## Rb2Np2S5 [Cmce]
r2SCAN+rVV10 results
average Bader volume per Rb atom: 27.4 Å3
average Bader volume per Np atom: 18.5 Å3
average Bader volume per S atom: 27.9 Å3

## BaRu2Ga2B [P4/mmm, no. 123]
r²SCAN results
average Bader volume per Ba atom: 25.2 Å3
average Bader volume per Ru atom: 18.3 Å3
average Bader volume per Ga atom: 18.6 Å3
average Bader volume per B atom: 9.6 Å3

## Ca10Si6F [I-42m]
r²SCAN results
average Bader volume per Ca atom: 15.6 Å3
average Bader volume per Si atom: 42.7 Å3
average Bader volume per F atom: 14.8 Å3

## BaInF6 [P2/c, no. 13]
r²SCAN results
average Bader volume per Ba atom: 23.5 Å3
average Bader volume per In atom: 11.7 Å3
average Bader volume per F atom: 14.6 Å3

## Hf4ZnC2As [P-6m2, no. 187]
r²SCAN results
average Bader volume per Hf atom: 13.3 Å3
average Bader volume per Zn atom: 23.9 Å3
average Bader volume per C atom: 14.4 Å3
average Bader volume per As atom: 22.3 Å3

## ScMgAu2Zn2 [P-3m1, no. 164]
r²SCAN results
average Bader volume per Sc atom: 11.4 Å3
average Bader volume per Mg atom: 6.1 Å3
average Bader volume per Au atom: 28.0 Å3
average Bader volume per Zn atom: 15.8 Å3

## LaAuIn3 [I4mm, no. 107]
r²SCAN results
average Bader volume per La atom: 25.5 Å3
average Bader volume per Au atom: 28.0 Å3
average Bader volume per In atom: 24.6 Å3

## leningradite (PbCu3V2O8Cl2)
r2SCAN+U results
average Bader volume per Pb atom: 21.6 Å3
average Bader volume per Cu atom: 10.1 Å3
average Bader volume per V atom: 7.4 Å3
average Bader volume per O atom: 13.9 Å3
average Bader volume per Cl atom: 27.1 Å3

## RbF·H2O [Pnma, no. 62]
r²SCAN results
average Bader volume per Rb atom: 26.4 Å3
average Bader volume per O atom: 21.4 Å3
average Bader volume per H atom: 1.5 Å3
average Bader volume per F atom: 16.9 Å3

## SrCa2Rh6P6 [Immm]
r²SCAN results
average Bader volume per Sr atom: 17.4 Å3
average Bader volume per Ca atom: 13.1 Å3
average Bader volume per Rh atom: 16.9 Å3
average Bader volume per P atom: 18.0 Å3

## Sr2VMoO6 [I4/mmm, no. 139]
r2SCAN+U results
average Bader volume per Sr atom: 15.8 Å3
average Bader volume per V atom: 7.3 Å3
average Bader volume per Mo atom: 9.1 Å3
average Bader volume per O atom: 12.4 Å3

## Ti6AgIn5 [Cmmm, no. 65]
r²SCAN results
average Bader volume per Ti atom: 13.7 Å3
average Bader volume per Ag atom: 22.9 Å3
average Bader volume per In atom: 24.5 Å3

## CsSrMn2Br8 [P-3, no. 147]
r2SCAN+U+rVV10 results
average Bader volume per Cs atom: 40.6 Å3
average Bader volume per Sr atom: 19.5 Å3
average Bader volume per Mn atom: 14.4 Å3
average Bader volume per Br atom: 40.4 Å3

## C10H18N4O3 [Cmcm, no. 63]
r2SCAN+rVV10 results
average Bader volume per C atom: 9.1 Å3
average Bader volume per H atom: 4.5 Å3
average Bader volume per O atom: 18.9 Å3
average Bader volume per N atom: 12.7 Å3

## VPd4Al [P4/mmm, no. 123]
r²SCAN results
average Bader volume per V atom: 10.4 Å3
average Bader volume per Pd atom: 17.8 Å3
average Bader volume per Al atom: 5.3 Å3

## HgNb2O6 [C2/m, no. 12]
r²SCAN results
average Bader volume per Hg atom: 18.3 Å3
average Bader volume per Nb atom: 9.6 Å3
average Bader volume per O atom: 14.2 Å3